Computed values

monoclinic La8Sn2Ge (lanthanum tin germanide) in C2/m, no. 12; DFT-r2SCAN; La 5d PDOS at E_F (states/eV/La atom) 1.09; La 4f PDOS at E_F (states/eV/La atom) 0.12; Sn 5s PDOS at E_F (states/eV/Sn atom) 0.022; Sn 5p PDOS at E_F (states/eV/Sn atom) 0.18; Ge 4s PDOS at E_F (states/eV/Ge atom) 0.023; Ge 4p PDOS at E_F (states/eV/Ge atom) 0.21
tetragonal TiTaAu intermetallic in P4/nmm, no. 129; DFT-r2SCAN; Ti 3d PDOS at E_F (states/eV/Ti atom) 1.07; Ta 5d PDOS at E_F (states/eV/Ta atom) 0.87; Au 5d PDOS at E_F (states/eV/Au atom) 0.084